First-principles data

formula, space group, case, functional, result, measured
La4Pb3, I-43d, -, r2SCAN meta-GGA, C_v(50 K) 112.7 J/(mol K); C_v(100 K) 154.7 J/(mol K); C_v(200 K) 169.4 J/(mol K); C_v(298 K) 172.2 J/(mol K); C_v(600 K) 174.3 J/(mol K); C_v(1000 K) 174.3 J/(mol K), -
Nb3TiCN2, Imm2, -, PBEsol+DMFT, Sommerfeld constant 9.296 mJ/(mol K²), -
Sc2ZrTiCo4, P4/mmm, +2.4% biaxial strain in the (100) plane, PBEsol+DMFT, Sommerfeld constant 36.704 mJ/(mol K²), -
Fe4Al13, -, -, r2SCAN meta-GGA, relative volume change upon formation from the pure elements -6.60 %; enthalpy of formation -313 kJ/mol; energy with respect to the most stable combination of other phases -99 kJ/mol; modulus of elasticity 211 GPa; bulk modulus 136 GPa; rigidity modulus 85 GPa, -
A15 Nb3Ge, Pm-3n, -1.5% biaxial strain in the (111) plane, PBEsol+DMFT, Sommerfeld constant 15.972 mJ/(mol K²), "unstrained Nb3Ge (A15, Pm-3n): Sommerfeld coefficient 30.32 mJ/(mol K²) (low-temperature specific heat)"
TaNb2Te4S2, P3m1, -, r2SCAN+rVV10, hull distance 108 meV per atom; cohesive energy per atom 4.92 eV atom⁻¹; D(E_F) 0.61 per eV per atom; band value of the electronic specific heat coefficient 12.87 mJ/(mol K²); calculated density 6.86 g/cm3; spin-orbit-corrected formation energy per atom -0.684 eV atom⁻¹, -
Pb3O(OH)2I2, C2/m, -, r2SCAN meta-GGA, entropy of lattice vibrations at 50 K 86 J/(mol K); entropy of lattice vibrations at 100 K 168 J/(mol K); entropy of lattice vibrations at 200 K 282 J/(mol K); entropy of lattice vibrations at 298 K 360 J/(mol K); entropy of lattice vibrations at 600 K 512 J/(mol K); entropy of lattice vibrations at 1000 K 629 J/(mol K), -
TaNiTe5, Cmcm, -, r2SCAN+rVV10, C_v(50 K) 72.1 J/(mol K); C_v(100 K) 130.9 J/(mol K); C_v(200 K) 161.0 J/(mol K); C_v(298 K) 168.0 J/(mol K); C_v(600 K) 172.9 J/(mol K); C_v(1000 K) 174.3 J/(mol K), -
TiNbCo4, Pmma, 2 + 2 superlattice, PBEsol+DMFT, Sommerfeld constant 37.410 mJ/(mol K²), -
NbVMn2, P4/mmm, -, PBEsol+DMFT, Sommerfeld constant 3.352 mJ/(mol K²), -
Y2RhPtSi4, Amm2, -, r2SCAN meta-GGA, hull distance 26 meV per atom; cohesive energy per atom 5.78 eV atom⁻¹; D(E_F) 0.32 per eV per atom; band value of the electronic specific heat coefficient 6.08 mJ/(mol K²); calculated density 6.83 g/cm3; spin-orbit-corrected formation energy per atom -1.020 eV atom⁻¹, -
Y3Mg2Ir3Zn, Amm2, -, r2SCAN meta-GGA, hull distance 10 meV per atom; cohesive energy per atom 5.01 eV atom⁻¹; D(E_F) 0.44 per eV per atom; band value of the electronic specific heat coefficient 9.45 mJ/(mol K²); calculated density 8.88 g/cm3; spin-orbit-corrected formation energy per atom -0.691 eV atom⁻¹, -
Nb4VMo3, Pmmm, -, r2SCAN meta-GGA, hull distance 25 meV per atom; cohesive energy per atom 6.00 eV atom⁻¹; D(E_F) 0.78 per eV per atom; band value of the electronic specific heat coefficient 14.64 mJ/(mol K²); calculated density 8.91 g/cm3, -
MnRhIrPt, Pmmm, -, r2SCAN meta-GGA, hull distance 78 meV per atom; cohesive energy per atom 5.68 eV atom⁻¹; D(E_F) 0.67 per eV per atom; band value of the electronic specific heat coefficient 6.28 mJ/(mol K²); calculated density 15.97 g/cm3; spin-orbit-corrected formation energy per atom -0.317 eV atom⁻¹, -
Ba3Rh2HfO9, P-3m1, -, r2SCAN meta-GGA, C_v(50 K) 61 J/(mol K); C_v(100 K) 156 J/(mol K); C_v(200 K) 266 J/(mol K); C_v(298 K) 312 J/(mol K); C_v(600 K) 356 J/(mol K); C_v(1000 K) 368 J/(mol K), -
Ni2GaSe2S, Cc, -, r2SCAN meta-GGA, entropy of lattice vibrations at 50 K 22.2 J/(mol K); entropy of lattice vibrations at 100 K 66.6 J/(mol K); entropy of lattice vibrations at 200 K 142.8 J/(mol K); entropy of lattice vibrations at 298 K 195.6 J/(mol K); entropy of lattice vibrations at 600 K 295.8 J/(mol K); entropy of lattice vibrations at 1000 K 371.4 J/(mol K), -